Calculations on orthorhombic CO2 (Pnma) (orthorhombic Pna2_1 symmetry before relaxation) with SCAN (remark: doubtful: it includes the strain energy of another functional's geometry) yield an energy of formation of -1.35 eV/atom.
Calculations on tetragonal GaZn3Sr (I4mm) with r2SCAN yield a volume of 20.1 Å³/atom.
Calculations on Ti4Cu2Ga5 (P2/m) with r2SCAN yield an elastic constant (C46) of 8.5 GPa.
With r2SCAN+U, we obtain for rhombohedral HfVB2O6 (R-3) a density of 5.71 g/cm³ and an energy above competing phases of -5 meV/atom.
With r2SCAN+rVV10, we obtain for P6/mmm ThNi2(10-10) on Pm-3m Ca3SnO(110) (remark: this method failed a lab check: work of separation) a work of separation of 1.99 J/m².
Calculations on Ca6In5 (Immm) with r2SCAN yield an interband ε2 (0.5 eV) of 62, an interband ε2 (0.75 eV) of 56, an interband ε2 (1 eV) of 39, an interband ε2 (1.25 eV) of 24, an interband ε2 (1.5 eV) of 13 and an interband ε2 (2 eV) of 9.4.
With r2SCAN + spin-orbit coupling, we obtain for tetragonal MgLa2Te4 (I-42d) a valence spin splitting of 0.00 meV, a conduction spin splitting of 0.00 meV and a conduction spin splitting coefficient α of 0.10 eV Å.
With PBE0, we obtain for cubic Eu (Im-3m) a bulk modulus of 13 GPa. As measured, Eu (bcc, Im-3m) has a bulk modulus of 8.3 GPa (300 K).
With PBEsol, we obtain for Fr2NiH4 (I4/mmm) a volume of 23.0 Å³/atom.
With r2SCAN+rVV10 shifted to the HSE06 gap, we obtain for rhombohedral GdRbS2 (R-3m) an onset of direct absorption at 1 per μm of 3.62 eV, a calculated onset above band gap of 0.40 eV, an onset of direct absorption at 10 per μm of 3.83 eV, a direct absorption at 589 nm of 0.00 per μm and an efficiency of an ideal solar cell 0.5 μm thick by direct absorption of 1.1 %.
Calculations on the (110) surface of RhNi4 (I4/m) (11.9 Å film) with HSE06 (remark: doubtful: the cells may be in different spin or electronic states, so their differences needn't come from the stated change) yield a net moment of 0.93 μB/atom.
With r2SCAN, we obtain for Ti3Co4Ga (R-3m) a net moment of 0.38 μB/atom.